Simulation summary

sodium yttrium double sulfate (NaY(SO4)2) [P21/m, No. 11], evaluated at temperature T = 300 K by r²SCAN → median speed (heat carriers along the worst direction) 1.6 km/s
beta-zirconium nitride iodide, evaluated at temperature T = 600 K by r²SCAN+rVV10 → median speed (heat carriers along the best direction) 2.2 km/s, median lifetime (heat carriers along the best direction) 9.6 ps
tetragonal lanthanum iron oxyarsenide, evaluated at temperature T = 600 K by r²SCAN → median speed (heat carriers along the worst direction) 2.0 km/s, median lifetime (heat carriers along the worst direction) 18 ps